DFT results

| Crystal | Space group | Functional | Atomic volume [Å³/atom] |
|---|---|---|---|
| rhombohedral CSi5 | R32, No. 155 | DFT (PBEsol) | 16.0 |
| trigonal RaCa2O3 (radium calcium oxide) | P-3m1, No. 164 | r2SCAN meta-GGA | 16.6 |